crystal, symmetry, theory, remark, result
HfNbN2, P4/mmm, r2SCAN, -, cell volume (Z = 1) 45.00 Å³
Rb₂Ca₂SbBi, P4mm, SCAN, -, cell volume 251.2 Å³; number of atoms in the cell 6
Pd₂GdP₂, I4/mmm, SevenNet-0 (machine-learned potential), -, cell volume (Z = 2) 170.0 Å³
AlB2-type TiB₂, P6/mmm, PBE, -, cell volume 25.69 Å³; number of atoms in the cell 3
LaAg2Al2, I4/mmm, PBEsol, -, cell volume (10 atoms) 208.9 Å³
RhYGeH, P4/nmm, r2SCAN, -, cell volume 120.1 Å³; number of formula units Z 2; volume per atom 15.01 Å³
CuIr₄MnGe₂, P4/mmm, GAM, not the ground state, cell volume 110.3 Å³; number of atoms in the cell 8
3R-NbS2, R3m, LDA, -, cell volume (hexagonal axes) 162.1 Å³; number of formula units Z 3